First-principles data

ZrTiNb4Cd2 (Pmmm), 2 + 2 superlattice / r2SCAN / calculated density 8.119 g cm⁻³ / mean nearest-neighbour distance 2.692 angstrom / lattice parameter along the a axis 5.265 angstrom / b 5.297 angstrom / c lattice constant 10.79 angstrom / average nearest-neighbor distance around Ti (CN = 14) 3.065 angstrom
tetragonal AcAgOSe (P4/nmm) / r2SCAN / calculated direct gap E_g,dir 1.474 eV
rhombohedral Zn4SeS3 (R3m), at 300 K / r2SCAN / lattice thermal conductivity 19 W m-1 K-1 / isotopically pure lattice thermal conductivity 20 W m-1 K-1 / lattice thermal conductivity at a grain size of 100 nm 6.9 W m-1 K-1 / lattice thermal diffusivity α_L 10 mm²/s / C_V/V 1.86 MJ/(m³ K) / heat-capacity-weighted anharmonic linewidth (% of frequency) 1.7
Rb2Te3 (Pnma) / HSE06 / calculated bandgap 1.4 eV
Ti2MoGe2 (P4/mbm) / r2SCAN / plasma frequency ω_p 2.20 eV / RMS Fermi velocity 2.99 ×10⁵ m/s / figure of merit ρ_0λ 32.1 ×10⁻¹⁶ Ω m² / smallest intraband plasma frequency 2.18 eV / highest plasma frequency ω_p in any direction 2.22 eV / ρλ product along the best axis 30.3 ×10⁻¹⁶ Ω m²
monoclinic Ba2SrIn2O6 (C2/m) / PBEsol / average volume per atom 19 A^3/atom
PrSbO4 (P21/c), at 300 K / r2SCAN / v_median of heat carriers along the axis of largest κ 2.7 km/s / median lifetime of phonons carrying heat along the best-conducting direction 10 ps
tetragonal ErTi2Ga4 (I4/mmm) / r2SCAN (remark: 4f moments left out) / logarithmic derivative of the magnetic moment with respect to volume 1.25 / B 104 GPa
orthorhombic Sc3RhB2 (Pmmm) / r2SCAN / calculated density 4.88 g cm⁻³ / signed distance to the hull of all other phases (positive above) 48 meV/atom / cohesion energy 5.76 eV per atom / DOS at the Fermi level 0.44 per eV per atom
hexagonal PbNb3S6 (P6_3/mcm) / r²SCAN+SOC (remark: The undoped crystal's own electrons and holes change the coefficient by 10 μV/K or more up to 10²¹ per cm³ at 300 K, up to 10²¹ at 600 K and up to 10²¹ at 900 K, and the second set's often at heavier doping and lower temperature too. Those values hang on the overlap, and on giving electrons and holes the same relaxation time. r2SCAN can close a real gap. HSE06 gives these bands no gap) / intrinsic electron or hole concentration at 300 K 2.7e+21 per cm³ / intrinsic electron or hole concentration at 600 K 2.8e+21 per cm³ / intrinsic electron or hole concentration at 900 K 2.8e+21 per cm³
Cs5IO6 (C2/m) / r2SCAN / EFG tensor eigenvalue V_zz for I 1.08 ×10²¹ V/m² / asymmetry parameter of the electric field gradient at I 0.28 / magnitude of the I quadrupole coupling constant 17.9 MHz / highest pure quadrupole resonance frequency of iodine 5.29 MHz
trigonal CoRu (P-3m1) / PET-OMat-S (machine-learned potential) / E_form 0.3 eV per atom
trigonal K3CdPu2O9 (P-3m1) / r2SCAN / electron eff. mass (ab plane) 4.0 m0 / c-axis electron effective mass 24 m0
beta-Ga2O3 (C2/m), Fe_Ga–Cl_O complex / PBE0 / binding energy E_b (Cl_O^+ + Fe_Ga^0 → (Cl_O–Fe_Ga)^+, > 0 is attractive) 0.03 eV / binding energy E_b (Cl_O^+ + Fe_Ga^- → (Cl_O–Fe_Ga)^0, > 0 is attractive) 0.79 eV
Ca2Ni3AuGe4 (P-4m2) / r2SCAN / elastic shear modulus 39.6 GPa / Young's modulus of elasticity 105 GPa / Poisson ratio 0.33 / calculated density 7.26 g cm⁻³ / B 103 GPa / A_U 0.46
rhombohedral RbPt2S3 (R-3m), Vac_Pt center, site 9e at 0.5 0 0 / HSE06 (remark: further charges may be stable) / transition level ε(2+/0) measured from the VBM 0.59 eV / transition level ε(2+/0) measured down from the CBM 1.58 eV / transition level ε(0/2−) measured from the VBM 1.22 eV / transition level ε(0/2−) measured down from the CBM 0.95 eV
amorphous Sn63Zn32Zr5 oxide / r²SCAN with HSE06's shift (remark: a learned potential made the glass) / index of refraction at 633 nm 2.063
tetragonal AgLaSn (P4/nmm) / HSE06 (remark: doubtful: it includes the strain energy of another functional's geometry) / E_form -0.7 eV per atom
rhombohedral Rh3ZnIn3 (R-3m) / r2SCAN / density of states at the Fermi energy 0.39 per eV per atom
tetragonal Ag2MgInTe4 (I-4) / r²SCAN+rVV10 / Bader volume averaged over Ag sites 25.0 Å^3 / Bader volume averaged over Mg sites 7.7 Å^3 / Bader volume averaged over In sites 24.6 Å^3 / Bader volume averaged over Te sites 44.8 Å^3
orthorhombic Nb5Ir (Cmmm) / r2SCAN / ε_2 at 0.5 eV excluding the intraband (Drude) term 86 / ε_2 at 0.75 eV excluding the intraband (Drude) term 66 / ε_2 at 1 eV excluding the intraband (Drude) term 52 / ε_2 at 1.25 eV excluding the intraband (Drude) term 44 / ε_2 at 1.5 eV excluding the intraband (Drude) term 40 / ε_2 at 2 eV excluding the intraband (Drude) term 35
monoclinic Y6P2As3Sb (C2/m) / PBEsol / D(E) averaged from about 0.4 eV below to about 0.4 eV above E_F 0.138 states/eV per atom / G_H 51.80 GPa / isotropic Young's modulus in the Voigt–Reuss–Hill (VRH) scheme 128.2 GPa / max. Γ phonon freq. (computed cell) 270.2 cm-1 / Poisson's ratio (Voigt–Reuss–Hill average) 0.238 / polycrystalline longitudinal sound velocity 5.258 km/s
junction between β-AlGaO3 and β-(AlxGa1−x)2O3 (x = 0.75) (substrate: β-AlGaO3(010)) / a dielectric-dependent hybrid+SOC (remark: this method failed a lab check: barrier for holes) / valence band offset E_v(β-AlGaO3) − E_v(β-Al1.5Ga0.5O3) 0.115 eV
rhombohedral LaScO3 (R3c) / r2SCAN / G_H 78.44 GPa / isotropic Young's modulus in the Voigt–Reuss–Hill (VRH) scheme 197.0 GPa / stiffness matrix element C11 300.2 GPa / stiffness matrix element C12 134.5 GPa / stiffness matrix element C13 74.58 GPa
RbSbSeTe (R3m) / HSE06 / calculated direct gap E_g,dir 1.808 eV
ScHfRhPt (F-43m) / r2SCAN / spectral position of the reflectivity minimum 500 nm / dip reflectivity R_dip 21 %
triclinic Mg(AsF6)2 (P-1) / r²SCAN+rVV10 / elastic stiffness C24 0.7 GPa / elastic stiffness C25 0.5 GPa / elastic stiffness C26 1.1 GPa / elastic stiffness C34 -0.8 GPa / elastic stiffness C35 -3.8 GPa / elastic stiffness C36 2.6 GPa
hexagonal La5Sn3I (P6_3/mcm) / r2SCAN / abs. cross section per particle volume (small sphere in water, 400–700 nm) 16 μm²/μm³ / abs. cross section per particle volume (small sphere in water, 700–1350 nm) 5.8 μm²/μm³
GaAs, Ti migration by the vacancy mechanism, zinc-blende, on Ga's site, paired with a vacancy of Ga, charge -2 / RPA+ on r²SCAN's orbitals (remark: this method missed its lab check) / migration energy E_m for 3D transport 1.87 eV
LaMgPd2Si2 (P-3m1) / r2SCAN / density of states at the Fermi energy 0.48 per eV per atom
GaP, O_P center / r2SCAN / transition level ε(+/0) measured from the VBM 1.05 eV / transition level ε(0/−) measured from the VBM 1.21 eV; vs experiment: GaP (F-43m): defect level above the valence band 1.453 eV (for O, donor, first electron, P site, optical threshold from valence band to 1S(A1), optical absorption threshold)
orthorhombic Ta3Ti2W3 (Immm), -1.6% uniaxial strain along [001] / EAM (force field) / strain energy E_s 3.176 meV/atom / tension-positive uniaxial stress -3.709 GPa